compound; space group; theory; transverse speed of sound in a polycrystal [km/s]; elastic Debye temperature [K]
Ba5SrZrO8; Immm; SevenNet-l3i5 (machine-learned potential); 2.788; 334.4